trigonal U₂AsN₂ (space group No. 164) was studied in r2SCAN, where its V_zz(As) equals -0.93 ×10²¹ V/m², its EFG asymmetry parameter η at the As site equals 0.00, its As quadrupolar coupling magnitude equals 7.00 MHz, its highest As NQR frequency equals 3.50 MHz, its V_zz(N) equals -0.09 ×10²¹ V/m² and its EFG asymmetry parameter η at the N site equals 0.00.
RbK2Ag3P2 (space group R-3m) was studied in r²SCAN+rVV10, where its V_zz(Rb) equals -2.13 ×10²¹ V/m², its EFG asymmetry parameter η at the Rb site equals 0.00, its Rb quadrupolar coupling magnitude equals 6.89 MHz, its highest Rb NQR frequency equals 3.45 MHz, its V_zz(K) equals 0.36 ×10²¹ V/m² and its EFG asymmetry parameter η at the K site equals 0.00.
hexagonal TiVGeC (space group No. 187) was studied in r2SCAN, where its V_zz(Ti) equals 1.34 ×10²¹ V/m², its EFG asymmetry parameter η at the Ti site equals 0.00, its Ti quadrupolar coupling magnitude equals 7.99 MHz, its highest Ti NQR frequency equals 1.71 MHz, its V_zz(V) equals 0.20 ×10²¹ V/m² and its EFG asymmetry parameter η at the V site equals 0.00.
monoclinic Sr₂Zn₃(PO₄)₂(TeO₃)₂ (space group No. 14) was studied in r2SCAN, where its V_zz(Sr) equals 1.10 ×10²¹ V/m², its EFG asymmetry parameter η at the Sr site equals 0.79, its Sr quadrupolar coupling magnitude equals 8.15 MHz, its highest Sr NQR frequency equals 1.29 MHz, its V_zz(P) equals -1.54 ×10²¹ V/m² and its EFG asymmetry parameter η at the P site equals 0.98.